Simulation summary

Task: estimate the r²SCAN result for Na2MgC4 in P4_2/nnm.
Answer: cell volume V (14 atoms) 267.0 Å³

Q: What does rMS-RPBEl give for BaSbAs in Amm2?
A: The cell volume V is 396.6 Å³, the number of formula units Z is 4 and the volume per atom is 33.05 Å³.

Q: What does r²SCAN give for Ru3RhN in Pm-3m?
A: The cell volume V is 62.72 Å³ and the number of formula units Z is 1.

Q: What does MACE-MPA-0 (machine-learned potential) give for Sn in Imma (remark: doubtful)?
A: The cell volume V is 113.7 Å³ and the number of atoms in the cell is 4.